At the HSE06 level, trigonal BaLaAg₂Zn₂ [No. 164] shows a lowest q = 0 optical phonon frequency ν_opt (minus sign if imaginary) of 49.79 cm-1.
At the GGA-PBEsol level, tetragonal SrAu₂O₂ [No. 141] shows a lowest q = 0 optical phonon frequency ν_opt (minus sign if imaginary) of -90.25 cm-1.